Calculations on ScW2 (Fd-3m) with DFT (r2SCAN) yield an E_above_hull of 86 meV atom⁻¹, a cohesion energy of 6.57 eV per atom, a density of states at the Fermi level of 1.03 per eV per atom, an unrenormalized Sommerfeld coefficient γ<sub>0</sub> of 7.29 mJ/(mol K²), a theoretical density of 12.42 g/cm^3 and a heat of formation with spin-orbit effects included of 0.100 eV per atom.
With DFT (r2SCAN), we obtain for Sc<sub>3</sub>GeTe<sub>2</sub> (Fddd) an E_above_hull of 0.0 meV atom⁻¹, a cohesion energy of 4.68 eV per atom, a density of states at the Fermi level of 0.43 per eV per atom, an unrenormalized Sommerfeld coefficient γ<sub>0</sub> of 6.06 mJ/(mol K²), a theoretical density of 5.32 g/cm^3 and a heat of formation with spin-orbit effects included of -1.257 eV per atom.
Calculations on CuAgAl<sub>2</sub> (P4/mmm) with DFT (r2SCAN) yield an E_above_hull of 101 meV atom⁻¹, a cohesion energy of 3.55 eV per atom, a density of states at the Fermi level of 0.33 per eV per atom, an unrenormalized Sommerfeld coefficient γ<sub>0</sub> of 3.08 mJ/(mol K²) and a theoretical density of 6.32 g/cm^3.
With r²SCAN+rVV10, we obtain for Ba<sub>3</sub>Ir (P6<sub>3</sub>/mcm) an E_above_hull of 48 meV atom⁻¹, a cohesion energy of 3.72 eV per atom, a density of states at the Fermi level of 0.69 per eV per atom, an unrenormalized Sommerfeld coefficient γ<sub>0</sub> of 6.52 mJ/(mol K²), a theoretical density of 5.13 g/cm^3 and a heat of formation with spin-orbit effects included of -0.114 eV per atom.
Calculations on ScFe<sub>6</sub>Ge<sub>6</sub> (Cmcm) with DFT (r2SCAN) yield an E_above_hull of 0.0 meV atom⁻¹, a cohesion energy of 4.46 eV per atom, a density of states at the Fermi level of 0.38 per eV per atom, an unrenormalized Sommerfeld coefficient γ<sub>0</sub> of 11.6 mJ/(mol K²) and a theoretical density of 7.53 g/cm^3.
Calculations on Sc<sub>4</sub>Rh<sub>7</sub>Sn<sub>6</sub> (Im-3m) with DFT (r2SCAN) yield an E_above_hull of 69 meV atom⁻¹, a cohesion energy of 5.13 eV per atom, a density of states at the Fermi level of 0.45 per eV per atom, an unrenormalized Sommerfeld coefficient γ<sub>0</sub> of 18.0 mJ/(mol K²), a theoretical density of 8.64 g/cm^3 and a heat of formation with spin-orbit effects included of -0.792 eV per atom.
Calculations on K3ZnF6 (P21/c) with DFT (r2SCAN) yield an E_above_hull of 10 meV atom⁻¹, a cohesion energy of 3.55 eV per atom, a density of states at the Fermi level of 0.69 per eV per atom, an unrenormalized Sommerfeld coefficient γ<sub>0</sub> of 16.2 mJ/(mol K²) and a theoretical density of 3.03 g/cm^3.
With DFT (r2SCAN), we obtain for Sm2NiGa9Ge2 (P4/nmm) an E_above_hull of 47 meV atom⁻¹, a density of states at the Fermi level of 0.22 per eV per atom, an unrenormalized Sommerfeld coefficient γ<sub>0</sub> of 7.4 mJ/(mol K²) and a theoretical density of 7.24 g/cm^3.
Calculations on MgPdIn (I4mm) with DFT (r2SCAN) yield an E_above_hull of 16 meV atom⁻¹, a cohesion energy of 3.27 eV per atom, a density of states at the Fermi level of 0.27 per eV per atom, an unrenormalized Sommerfeld coefficient γ<sub>0</sub> of 1.92 mJ/(mol K²) and a theoretical density of 7.54 g/cm^3.
Calculations on Zr<sub>3</sub>AlC (Cmcm) with DFT (r2SCAN) yield an E_above_hull of 2 meV atom⁻¹, a cohesion energy of 6.34 eV per atom, a density of states at the Fermi level of 0.67 per eV per atom, an unrenormalized Sommerfeld coefficient γ<sub>0</sub> of 7.85 mJ/(mol K²) and a theoretical density of 5.70 g/cm^3.
With DFT (r2SCAN), we obtain for Mn<sub>2</sub>PuS<sub>4</sub> (Cmcm) an E_above_hull of 38 meV atom⁻¹, a cohesion energy of 4.46 eV per atom, a density of states at the Fermi level of 0.49 per eV per atom, an unrenormalized Sommerfeld coefficient γ<sub>0</sub> of 8.05 mJ/(mol K²), a theoretical density of 5.89 g/cm^3 and a heat of formation with spin-orbit effects included of -1.386 eV per atom.
Calculations on Ti<sub>2</sub>RuIr (P4/mmm) with DFT (r2SCAN) yield an E_above_hull of 42 meV atom⁻¹, a cohesion energy of 6.56 eV per atom, a density of states at the Fermi level of 0.72 per eV per atom, an unrenormalized Sommerfeld coefficient γ<sub>0</sub> of 6.76 mJ/(mol K²), a theoretical density of 11.03 g/cm^3 and a heat of formation with spin-orbit effects included of -0.857 eV per atom.
With DFT (r2SCAN), we obtain for Nb<sub>3</sub>Fe<sub>4</sub>Ge<sub>4</sub> (Immm) an E_above_hull of 123 meV atom⁻¹, a cohesion energy of 5.05 eV per atom, a density of states at the Fermi level of 0.47 per eV per atom, an unrenormalized Sommerfeld coefficient γ<sub>0</sub> of 12.2 mJ/(mol K²) and a theoretical density of 8.12 g/cm^3.
With DFT (r2SCAN), we obtain for LaCuInGa2 (Imm2) an E_above_hull of 12 meV atom⁻¹, a cohesion energy of 3.74 eV per atom, a density of states at the Fermi level of 0.29 per eV per atom, an unrenormalized Sommerfeld coefficient γ<sub>0</sub> of 3.35 mJ/(mol K²) and a theoretical density of 7.35 g/cm^3.
Calculations on Y<sub>6</sub>NSe<sub>3</sub>S<sub>2</sub> (C2/m) with DFT (r2SCAN) yield an E_above_hull of 29 meV atom⁻¹, a cohesion energy of 5.65 eV per atom, a density of states at the Fermi level of 0.31 per eV per atom, an unrenormalized Sommerfeld coefficient γ<sub>0</sub> of 8.8 mJ/(mol K²) and a theoretical density of 5.48 g/cm^3.
Calculations on Pr<sub>5</sub>Ge<sub>3</sub>C (P6<sub>3</sub>/mcm) with DFT (r2SCAN) yield an E_above_hull of 101 meV atom⁻¹, a density of states at the Fermi level of 0.97 per eV per atom, an unrenormalized Sommerfeld coefficient γ<sub>0</sub> of 20.61 mJ/(mol K²) and a theoretical density of 6.57 g/cm^3.
Calculations on Pa4PSe2S (P2/m) with DFT (r2SCAN) yield an E_above_hull of 2 meV atom⁻¹, a cohesion energy of 6.10 eV per atom, a density of states at the Fermi level of 1.65 per eV per atom, an unrenormalized Sommerfeld coefficient γ<sub>0</sub> of 31.04 mJ/(mol K²), a theoretical density of 10.46 g/cm^3 and a heat of formation with spin-orbit effects included of -1.513 eV per atom.
Calculations on Au<sub>2</sub>In<sub>2</sub>Bi (Cmc2<sub>1</sub>) with DFT (r2SCAN) yield an E_above_hull of 87 meV atom⁻¹, a cohesion energy of 2.92 eV per atom, a density of states at the Fermi level of 0.34 per eV per atom, an unrenormalized Sommerfeld coefficient γ<sub>0</sub> of 3.95 mJ/(mol K²), a theoretical density of 11.66 g/cm^3 and a heat of formation with spin-orbit effects included of -0.127 eV per atom.
Calculations on Zr<sub>5</sub>C<sub>4</sub>O (R-3m) with DFT (r2SCAN) yield an E_above_hull of 49 meV atom⁻¹, a cohesion energy of 7.57 eV per atom, a density of states at the Fermi level of 0.30 per eV per atom, an unrenormalized Sommerfeld coefficient γ<sub>0</sub> of 7.1 mJ/(mol K²) and a theoretical density of 6.67 g/cm^3.
With DFT (r2SCAN), we obtain for Y<sub>2</sub>Ni<sub>15</sub>Ru<sub>2</sub> (R-3m) an E_above_hull of 33 meV atom⁻¹, a cohesion energy of 4.92 eV per atom, a density of states at the Fermi level of 0.97 per eV per atom, an unrenormalized Sommerfeld coefficient γ<sub>0</sub> of 43.3 mJ/(mol K²) and a theoretical density of 8.74 g/cm^3.
Calculations on Ca<sub>5</sub>Rh<sub>2</sub>Ag<sub>2</sub> (Cmce) with DFT (r2SCAN) yield an E_above_hull of 60 meV atom⁻¹, a cohesion energy of 3.29 eV per atom, a density of states at the Fermi level of 0.47 per eV per atom, an unrenormalized Sommerfeld coefficient γ<sub>0</sub> of 10.08 mJ/(mol K²) and a theoretical density of 4.51 g/cm^3.
With DFT (r2SCAN), we obtain for Y<sub>2</sub>W<sub>2</sub>Si<sub>2</sub>C (C2/m) an E_above_hull of 0.0 meV atom⁻¹, a cohesion energy of 6.48 eV per atom, a density of states at the Fermi level of 0.25 per eV per atom, an unrenormalized Sommerfeld coefficient γ<sub>0</sub> of 4.13 mJ/(mol K²), a theoretical density of 8.29 g/cm^3 and a heat of formation with spin-orbit effects included of -0.600 eV per atom.
With DFT (r2SCAN), we obtain for MgZrAu2Ga2 (P-6m2) an E_above_hull of 8 meV atom⁻¹, a cohesion energy of 3.89 eV per atom, a density of states at the Fermi level of 0.25 per eV per atom, an unrenormalized Sommerfeld coefficient γ<sub>0</sub> of 3.60 mJ/(mol K²), a theoretical density of 9.89 g/cm^3 and a heat of formation with spin-orbit effects included of -0.591 eV per atom.
With DFT (r2SCAN), we obtain for SrPt<sub>8</sub>P<sub>2</sub> (C2/m) an E_above_hull of 0.0 meV atom⁻¹, a cohesion energy of 5.53 eV per atom, a density of states at the Fermi level of 0.43 per eV per atom, an unrenormalized Sommerfeld coefficient γ<sub>0</sub> of 11.1 mJ/(mol K²), a theoretical density of 15.72 g/cm^3 and a heat of formation with spin-orbit effects included of -0.579 eV per atom.